Calculated properties

At the DFT-HSE06 level, a freestanding sheet of W<sub>2</sub>S<sub>3</sub>Se (uniaxially strained in-plane by +1%, normal to a shortest lattice vector) shows a calculated minimum direct band gap of 2.387 eV.
At the AM05 level, AlAs shows a calculated minimum direct band gap of 1.942 eV. Measurements on it find a smallest direct gap of 3.03 eV (zincblende, 300 K, excitonic gap, high impurity content, photoluminescence).
At the rVV10 level, antifluorite Na2S (Fm-3m) (+2% biaxial strain in the (001) plane, other dimensions held) shows a calculated minimum direct band gap of 2.150 eV.
At the DFT-PBE level, hexagonal GeSb<sub>4</sub>Te<sub>7</sub> (remark: doubtful: the gap is so narrow that the bands may be crossed or inverted) shows a calculated minimum direct band gap of 0.121 eV.